Simulation summary

| Formula | Symmetry | Functional | Result |
|---|---|---|---|
| K2O12P3PrZr | P213 | r2SCAN | unit cell volume 1166 Å³; number of formula units Z 4; volume per atom 15.34 Å³ |
| AlNTa3 | Cmcm | r2SCAN | unit cell volume (20 atoms) 288.4 Å³; volume per atom 14.42 Å³ |
| Ca2RhSi | Amm2 | LAK | unit cell volume (Z = 2) 197.1 Å³ |
| I2Pb2Te | R-3m | r2SCAN+rVV10 | unit cell volume (hexagonal axes, 15 atoms) 586.2 Å³; volume per atom 39.08 Å³ |